Simulation summary

Formula  Symmetry  Theory  Result
orthorhombic AuBi4Pd5  Immm  PET-OMat-S (machine-learned potential)  cell volume V 437.2 Å³; number of atoms in the cell 20
rhombohedral MgTe  R-3m  r2SCAN+D3(BJ)  cell volume V (hexagonal axes) 393.6 Å³; number of formula units Z 6
C17H11N5O2  P-1  r2SCAN+rVV10  cell volume V 662.9 Å³; number of formula units Z 2; volume per atom 9.470 Å³
trigonal GaITb  P-3m1  vdW-DF3-opt2  cell volume V (Z = 2) 170.5 Å³
hexagonal Co6Ge6Ta  P6/mmm  GGA-PBEsol  cell volume V (Z = 1) 163.5 Å³
orthorhombic GeN4Si2  Imma  GGA-PBE  cell volume V (Z = 4) 252.7 Å³
cubic Ir2Mg  Fd-3m  GGA-PBEsol  cell volume V 388.8 Å³; number of formula units Z 8
triclinic ordered Mg0.8Zn0.2S0.2Te0.8  P1  SevenNet-l3i5 (machine-learned potential)  cell volume V (10 atoms) 311.0 Å³; volume per atom 31.10 Å³
wurtzite BeO  -  r2SCAN+rVV10  cell volume V (Z = 2) 27.40 Å³; volume per atom 6.850 Å³
monoclinic MgS4Zn3  Pm  RPBE  cell volume V 177.0 Å³; number of formula units Z 1
Sc2PoO2  I4/mmm  r2SCAN+rVV10  cell volume V (10 atoms) 166.7 Å³
AgCdVO4  P-421m  r²SCAN  cell volume V (Z = 2) 237.7 Å³